Computed values

Q: What does HSE06+D3 give for a neutral missing S atom (v_S) in tetragonal BiAsS4 (P4/n, No. 85)?
A: The total magnetic moment change ΔM upon vacancy formation is 0.00 μB.

Q: What does DD-RSH-CAM give for chalcopyrite silver aluminum selenide?
A: The calculated E_gap is 2.68 eV.
As measured, AgAlSe2 (I-42d) has a band gap of 2.55 eV (chalcopyrite).

Q: What does HSE06 give for Ho on the Cd site (Ho_Cd) in tetragonal Cd3Mg2TeS4 (I-4m2, No. 119) (crystallographic site 2a located at 0, 0, 0) (remark: 4f levels left out)?
A: The E(0/+1) - E_VBM is 1.73 eV and the E_CBM - E(0/+1) is 0.04 eV.

Task: estimate the r2SCAN+U result for rhombohedral cobalt(II) oxide (R-3m, No. 166).
Answer: G 79.6 GPa, E-modulus 210 GPa, Poisson ratio 0.32, density 6.43 g/cc, K 194 GPa and universal anisotropy index A^U 0.04
Experiment gives CoO (Fm-3m) a bulk modulus of 185 GPa (polycrystal, 298 K). Experiment gives CoO (cubic, Fm-3m) a Young's modulus of 186 GPa (293 K, polycrystal average from single-crystal data). Experiment gives CoO (rock salt, Fm-3m) a shear modulus of 69.5 GPa (single crystal, 295 K, Hill average from single-crystal constants, ultrasonic pulse), a Poisson's ratio of 0.328 (single crystal, 300 K, Hill average from single-crystal constants, resonance) and a density of 6.44 g/cm³ (303 K, X-ray density).

Task: estimate the optB88-vdW result for monoclinic In2Y2SeS5 (Cm, No. 8).
Answer: electron effective mass m* 0.19 mₑ

Task: estimate the r2SCAN result for a (110)-oriented surface of A15 niobium-tin (terminated by Nb over Nb and Nb).
Answer: workfunction 3.61 eV

Task: estimate the r2SCAN+rVV10 result for tetragonal Bi2Eu2KCs (P4mm, No. 99).
Answer: electron density-of-states effective mass 0.44 mₑ, effective conduction band density of states (300 K) 7.3e+18 cm^-3, E(next same-spin CB) − E(lowest CB) 0.38 eV, ΔE from CBM to opposite-spin CBM 0.10 eV, mdh* 38 mₑ and 300 K effective density of valence-band states NV 5.9e+21 cm^-3

Task: estimate the PET-OMat-S (machine-learned potential) result for trigonal Zn2Cu2Ca3P4 (P-3m1, No. 164).
Answer: wavenumber of the lowest-lying optical phonon at the Brillouin zone centre (negative if imaginary) 60.92 cm^-1

Q: What does r2SCAN+U shifted to the HSE06 gap give for CoV2O6 (Amm2)?
A: The zero-frequency electronic refractive index is 2.06, the ε∞ is 4.23, the n(589 nm) is 2.16, the double refraction at long wavelengths is 0.121, the optical birefringence at 589 nm is 0.088 and the energy at which direct absorption first reaches 1 per micrometre is 2.73 eV.

Q: What does r2SCAN + SOC give for conduction-band electrons in monoclinic La2O4 (C2/m, No. 12)?
A: The Seebeck coefficient (1e+18 cm⁻³ doping, 300 K) is -628 μV K⁻¹, the Seebeck coefficient (1e+19 cm⁻³ doping, 300 K) is -431 μV K⁻¹, the Seebeck coefficient (1e+20 cm⁻³ doping, 300 K) is -240 μV K⁻¹ and the Seebeck coefficient (1e+21 cm⁻³ doping, 300 K) is -94 μV K⁻¹.

Task: estimate the r2SCAN with HSE06 band edges result for a missing P atom (v_P) in monoclinic Na2Ge3P3 (C2/m, No. 12) (4i site at (0.25, 0, 0.8)).
Answer: E(−1/0) - E_VBM 0.78 eV and E_CBM - E(−1/0) 0.95 eV

Q: What does r2SCAN give for the Mg-Si pair (Mg_Ga–Si_Ga) in cubic gallium phosphide?
A: The lowest energy found at a separation of 5.45 Å relative to the nearest-neighbor pair (charge state 0) is 0.14 eV.